DFT results

CuInSe2(101) (I-42d)/Li2S(111) (Fm-3m) heterointerface, fit 2; r2SCAN+rVV10 with HSE06 band edges; valence band step from Li2S to CuInSe2: 1.04 eV; conduction band step from Li2S to CuInSe2: -2.54 eV
monoclinic Tc2Rb5O6 [C2/c]; r2SCAN; net magnetization: 0.08 μB per atom